Pb₃Sn₂HgTe₆ (C2/m) | HSEsol | conventional cell volume 753.0 Å³ | number of atoms in the cell 24
In₃AlGa₂N₆ (Cm) | PBEsol | conventional cell volume 317.4 Å³ | number of atoms in the cell 24
ScSi₂ (Cmcm) | r2SCAN+D3(BJ) | conventional cell volume 197.3 Å³ | number of formula units Z 4
PtAu₂Al (I4/mcm) | BEEF-vdW | conventional cell volume 268.8 Å³ | number of atoms in the cell 16
Ag2HgSiS4 (Pc) | r2SCAN | conventional cell volume (Z = 2) 358.7 Å³
ordered Ta₀.₅Nb₀.₅S₄ (P422) | PBE | conventional cell volume (10 atoms) 190.2 Å³
Fr₄ZnSb₂ (R3̄m) | HISS+SOC | conventional cell volume (hexagonal axes, Z = 3) 1160 Å³ | volume per atom 55.24 Å³
Bi₃SbSe₄Te₂ (Cm) | r2SCAN+D3(BJ) | conventional cell volume 608.7 Å³ | number of formula units Z 2
Ta₂Pd (I4/mcm) | r2SCAN | conventional cell volume 207.4 Å³ | number of formula units Z 4
Cs₂Ag₂SnS₄ (Pccm) | r2SCAN | conventional cell volume 545.0 Å³ | number of formula units Z 2 | volume per atom 30.28 Å³
CaIr₂O₅ (Pbam) | r2SCAN | conventional cell volume (32 atoms) 360.6 Å³
Sc4InN5 (I4/mmm) | PBEsol | conventional cell volume 229.9 Å³ | number of formula units Z 2 | volume per atom 11.49 Å³
Ti2SnPtSe8 (P2/m) | r2SCAN+D3(BJ) | conventional cell volume (Z = 1) 276.4 Å³
SrAuSn (P-6m2) | r2SCAN+SOC | conventional cell volume 81.62 Å³ | number of formula units Z 1 | volume per atom 27.21 Å³
ZrSe₂ (P3̄m1) | LDA | conventional cell volume 69.94 Å³ | number of formula units Z 1
Ni3CoAl6 (P3m1) | AM05 | conventional cell volume (10 atoms) 134.4 Å³ | volume per atom 13.44 Å³